Calculated properties

With r²SCAN, we obtain for scandium orthoniobate (#30) a me* of 2.60 m_e.
Calculations on Er3NiGaS7 (P63) with r²SCAN yield a me* of 6.20 m_e.
Calculations on NaTlCa2Cl8 (#10) with r2SCAN+rVV10 yield a me* of 1.40 m_e.
With r2SCAN+rVV10, we obtain for RhTe6Cl3 (#167) a me* of 0.96 m_e.
With LDA, we obtain for SnPt3S8 (#12) a me* of 0.39 m_e.
Calculations on Fr2CuF6 (#139) with r²SCAN yield a me* of 14.00 m_e.
With r2SCAN+rVV10, we obtain for C15H23NO5 (P1) a me* of 4.70 m_e.
With r²SCAN, we obtain for Na2LiIrBr6 (P-3m1) a me* of 0.98 m_e.